Simulation summary

Compound  Symmetry  Functional  Remark  Result
ScZr2Al  I-4m2  HSE06  -  cell volume 169.7 Å³; number of formula units Z 2; volume per atom 21.21 Å³
SrNi2Sb2  I4/mmm  LDA  -  volume of the conventional unit cell (Z = 2) 199.3 Å³
Li2Sr3B26  Cmmm  r²SCAN  -  cell volume 605.1 Å³; number of formula units Z 2
Ni5RuZn4  P4/mmm  r²SCAN  -  conventional cell volume (Z = 1) 116.6 Å³; volume per atom 11.66 Å³
Zn2Al2O5  Ima2  GGA-PBEsol  -  unit cell volume 353.3 Å³; number of formula units Z 4
NaClF6  R-3  LDA  doubtful: it relaxed to a cell whose proportions differ from the given one's by over 8%  unit-cell volume (hexagonal axes) 268.4 Å³; number of formula units Z 3; volume per atom 11.18 Å³
ordered WSe0.25Te1.75  Cm  rVV10  -  unit-cell volume 623.8 Å³; number of atoms in the cell 24; volume per atom 25.99 Å³
SiGe3  I-42d  GFN1-xTB (tight binding)  -  conventional cell volume 379.6 Å³; number of formula units Z 4
AlB2P2As  Imm2  GGA-PBEsol  -  conventional cell volume (12 atoms) 178.8 Å³
Ge2Sb2Se3S2  P-3m1  optB86b-vdW  -  cell volume V 214.7 Å³; number of formula units Z 1; volume per atom 23.85 Å³
SrGa2Ge2O8  P-3  r²SCAN  -  unit-cell volume (13 atoms) 197.4 Å³
ordered WReTe0.5S0.5Se3  Pm  rVV10  -  volume of the conventional unit cell 259.6 Å³; number of atoms in the cell 12
Ti3MoCo2Si2Ge  Pm  GGA-PBEsol  -  unit cell volume 121.4 Å³; number of atoms in the cell 9
NiHf2Te2  P63/mmc  r2SCAN+rVV10  -  conventional cell volume (10 atoms) 243.9 Å³
Ge2O3  R-3  rVV10  -  unit cell volume (hexagonal axes) 414.4 Å³; number of atoms in the cell 30
SrMn2Sb2  I4/mmm  r²SCAN  -  volume of the unit cell (Z = 2) 265.5 Å³
Mg2Zn  P63/mmc  r²SCAN  -  unit cell volume 116.9 Å³; number of formula units Z 2; volume per atom 19.48 Å³
Sr3SeTe2  C2/m  vdW-DF-cx  -  volume of the conventional unit cell (12 atoms) 410.1 Å³
Hf3Co2Au3  P-62m  r²SCAN  -  volume of the conventional unit cell 134.9 Å³; number of atoms in the cell 8
CrCdO2  R-3m  PET-OMat-S (machine-learned potential)  -  volume of the conventional unit cell (hexagonal axes) 161.0 Å³; number of atoms in the cell 12
In5AlSb6  P-4m2  LDA  -  unit cell volume (12 atoms) 394.0 Å³
lanthanum aluminate  Imma  HSE06  -  unit cell volume 216.6 Å³; number of atoms in the cell 20
Ni3Pt4Cu  P4/mmm  SevenNet-l3i5 (machine-learned potential)  -  volume of the unit cell 106.5 Å³; number of atoms in the cell 8
Ba2TiSnO6  Fm-3m  GGA-PBEsol  -  cell volume V 529.3 Å³; number of formula units Z 4